r²SCAN run on RuNdBa₂O₆ (space group No. 12) finished: rms displacement along one axis at 298 K (Ba) = 0.095 Å, rms displacement along one axis at 298 K (Nd) = 0.065 Å, rms displacement along one axis at 298 K (Ru) = 0.056 Å, rms displacement along one axis at 298 K (O) = 0.108 Å
r2SCAN+U run on TaPuBa₂O₆ (space group No. 12) finished: volume = 15.8 Å³ per atom
r²SCAN run on Ni₄ScB₄ (space group No. 137) finished: plasma frequency = 3.80 eV, rms Fermi velocity = 2.88 ×10⁵ m/s, resistivity times mean free path = 11.6 ×10⁻¹⁶ Ω m², lowest plasma frequency = 3.62 eV, highest plasma frequency = 3.90 eV, resistivity times mean free path along best axis = 11.4 ×10⁻¹⁶ Ω m²
SevenNet-0 (machine-learned potential) run on CoNiP (space group P4/nmm) finished: elastic constant C11 = 260.8 GPa, elastic constant C12 = 166.5 GPa, elastic constant C13 = 188.9 GPa, elastic constant C33 = 396.7 GPa, elastic constant C44 = -20.41 GPa